Within DFT (r2SCAN), Sr3CaCu2O6 (space group Cm) (at 600 K) is found to have a cubic forces at classical thermal displacements percent of harmonic of 24, a four phonon percent of heat carrying phonons scattering of 10 and a tunnelling percent of conductivity of 19.